First-principles data

## ordered Hf0.25Ti0.75O2 (space group C2/m), +3.6% (001) biaxial strain
DFT (PBEsol) results
strain energy per atom: 27.74 meV/atom
average in-plane normal stress (+ tensile, − compressive): 11.43 GPa

## Cd2SiO4 (cadmium orthosilicate) (space group Pbam), (010) surface plane, 4.9 Å thick
DFT (PBE) results
γ_surf: 1.12 J/m^2

## CoF2 (space group P42/mnm)
r2SCAN+U results
mass density: 4.58 g/cm3
E_hull (compound itself excluded from the hull): -367 meV/atom
measured: density = 4.46 g/cm³ (298 K)

## ordered SbP1.5As0.5Al (space group P3m1)
LAK results
theoretical E_g: 0.00 eV

## (110) zincblende cadmium selenide surface (space group F-43m), 12.9 Å thick
PBE0@PBE results
CBM depth below vacuum: 3.97 eV
measured: CdSe (P63mc): surface electron affinity = 4.95 eV (approximate value)

## brucite MgH2O2 (space group P-3m1), at p = 6 GPa
r2SCAN+D3(BJ) results
relative volume variation: -7.427 %

## ordered Zn0.5Hg0.5S (space group P-4m2)
SevenNet-0 (machine-learned potential) results
lowest ω_opt(Γ) (< 0 if imaginary): 51.91 cm-1

## CoRu2Ga3Ge2 (space group P-1)
DFT (r2SCAN) results
atomic volume: 14.5 Å³/atom

## Ir2ZnAl (space group P4/mmm)
PBEsol, harmonic results
mean force constant of Zn (PBEsol): 165 N/m

## RhTeI (space group C2/m)
r2SCAN+D4 results
mass density: 7.01 g/cm3
E_hull (compound itself excluded from the hull): -13 meV/atom

## Ti3Co4Ge3 (space group Imm2)
DFT (r2SCAN) results
maximum local magnetic moment: 0.89 μ_B
spontaneous magnetization: 0.00 T
magnitude of the spin polarisation of the Fermi-level density of states: 0.0 %
ferromagnetic stabilization energy relative to the lowest competing magnetic order: -15 meV per magnetic atom

## SrHg2F6 (space group P-62m)
r2SCAN+rVV10 results
formation energy per atom: -2.53 eV atom⁻¹